Simulation summary

HfPt2Cu in P4/mmm by DFT-r2SCAN => density of states within about 0.2 eV of the Fermi energy 0.572 states/eV per atom, ⟨v_F⟩ 3.837 10⁵ m/s, direction-averaged Drude plasma frequency 4.366 eV, bare in-plane plasma frequency ω_p,ab 3.305 eV, c-axis Drude plasma frequency 5.944 eV, (ρλ)_avg over directions 12.41 10⁻¹⁶ Ω m²
Ti2MnIn in P4/mmm, P = 4 GPa by DFT-PBEsol => density of states within about 0.2 eV of the Fermi energy 0.465 states/eV per atom, ⟨v_F⟩ 2.533 10⁵ m/s
Zr2Ge2SbTe in P4mm by DFT-r2SCAN => shear elastic modulus 63 GPa, modulus of elasticity 155 GPa
Sr2Pb in Pnma by DFT-r2SCAN => shear elastic modulus 15.1 GPa, modulus of elasticity 37.7 GPa, Poisson coefficient 0.25, density 5.41 g/cc, incompressibility K 24.5 GPa, universal elastic anisotropy (A_U) 0.37
ScAgZrSe4 in Imma, neutral Sc vacancy, 28-atom cell, chemical potentials of the pure elements by PET-MAD-S 1.6+D3(BJ) (machine-learned potential) => formation energy 7.30 eV
Cu2CdSiSe2S2 in C2, S vacancy, in the growth that favours it most by r²SCAN with HSE06 band edges => formation energy (E_F = E_g/2) 1.72 eV
Zr2Be2Pb in Cmmm by DFT-r2SCAN => magnetic moment per atom 0.00 μ_B/atom
WMoCr14 in P4/mmm by DFT-r2SCAN => 5d-projected local density of states at the Fermi level per eV per tungsten atom 0.10, 4d-projected local density of states at the Fermi level per eV per molybdenum atom 0.12, 3d-projected local density of states at the Fermi level per eV per chromium atom 0.10
CeCr2B6 in Immm by DFT-r2SCAN => main component V_zz of the EFG tensor at Cr 5.45 ×10²¹ V/m², Cr quadrupolar asymmetry parameter η_Q 0.49, magnitude of the Cr quadrupole coupling constant 19.8 MHz, highest Cr NQR frequency 10.3 MHz
Sr2Fe2OS2Cl2 in I4/mmm, ε = +2% along [001], all other strain components zero by DFT-HSE06 (remark: doubtful) => computed band gap E_g 1.94 eV
BaCuMgF7 in P21/c by DFT-r2SCAN => bulk-to-shear modulus ratio 1.92, speed of sound (longitudinal) 4.91 km/s, shear sound velocity 2.72 km/s, mean acoustic wave velocity 3.04 km/s, Debye temperature 387 K, minimal lattice thermal conductivity (k_min) 1.1 W/(m K)
titanium monosilicide (TiSi) in P6_3/mmc by TM => average volume per atom 14.6 Å³ per atom
Ca2NbN3 in C2/c, N vacancy, 8f site at (0.14, 0.44, 0.06), most favorable growth conditions for the defect by r²SCAN with HSE06 band edges (remark: further charges may be stable) => E_form at the VBM (q = +1) -0.98 eV
UVSe3 in Pnma by DFT-r2SCAN => C11 155 GPa, C12 55.5 GPa, C13 59.3 GPa, C22 120 GPa, C23 43.8 GPa, C33 94.1 GPa
YNiB4 in I4/mmm by DFT-r2SCAN => E_form -0.63 eV per atom
BaCa2F7 in C2/m by DFT-r2SCAN => VBM offset between the two spin channels 0.19 eV, energy separation between the spin-up and spin-down conduction band minima 7.81 eV
La10Cu7O22 in Cmmm, (010) surface by r²SCAN+U+rVV10 => E_vac − E_VBM 6.27 eV
Cu3Ge2Sb5 in P1 by r²SCAN+rVV10 => computed band gap E_g 0.00 eV
fcc Au(111)/A15 Nb3Te(111) by r²SCAN+rVV10 => separation work 3.28 J m-2, shortest nearest-neighbour distance across the interface 2.77 Å, work function of Au minus that of Nb3Te 1.75 eV
IrPd2Al3 in P4/mmm by DFT-r2SCAN => wavelength of the reflectance dip 460 nm, reflectivity at the dip wavelength 31 %
Ac2H2TeSe in P-3m1 by DFT-r2SCAN => mean Ac Bader volume 24.6 Å^3, mean H Bader volume 10.0 Å^3, mean Te Bader volume 40.6 Å^3, mean Se Bader volume 33.2 Å^3
UNp2O6 in Immm by r²SCAN+U => magnetic moment per atom 0.89 μ_B/atom
C6H8O2 in C2/c, P = 4 GPa by B3LYP => computed band gap E_g 3.58 eV
HfAuIn in I4/mmm by DFT-r2SCAN => Hf quadrupolar asymmetry parameter η_Q 0.00, main component V_zz of the EFG tensor at In -16.0 ×10²¹ V/m², In quadrupolar asymmetry parameter η_Q 0.00
barium nickel tantalate (Ba3NiTa2O9) in P-3m1 by RPBE => static dielectric constant ε_0 39.8; vs experiment: static permittivity = 23 (perovskite, ceramic, microwave frequency)
TiTa3Ir4 in P4/mmm by DFT-r2SCAN => DOS at E_F with SOC 0.67 per eV per atom, cohesive energy with SOC 7.32 eV per atom
HfMn4Sn in F-43m by DFT-r2SCAN => CIELAB lightness L* 80, redness (a*) -1, color parameter b* 4, CIELAB chroma C* 4
YAgSnTe3 in Cmcm by r²SCAN+rVV10 => density of states effective mass for electrons 0.78 mₑ, electron effective density of states (Nc) at room temperature 1.7e+19 cm⁻³, ΔE to next CB 0.61 eV, hole effective mass m_p* 0.43 mₑ, hole DOS mass m_dh 1.1 mₑ, effective DOS N_v (T = 300 K) 2.9e+19 cm⁻³
RbK3Zn2Pb2 in Pm by DFT-r2SCAN => hole eff. mass (12° from [10−1]) 0.62 mₑ, m_h* (∥ b) 0.91 mₑ, hole eff. mass (14° from [101]) 3.1 mₑ
SrCeF6 in Fm-3m by DFT-r2SCAN => E_form -4.03 eV per atom
K2Na2Mg3ZnP4 in Fmm2 by PET-MAD-S 1.6 (machine-learned potential) => E_form -0.72 eV per atom
La2Ni4GaAs3 in P-4m2 by DFT-r2SCAN => mean La Bader volume 20.3 Å^3, mean Ni Bader volume 13.7 Å^3, mean Ga Bader volume 15.3 Å^3, mean As Bader volume 19.5 Å^3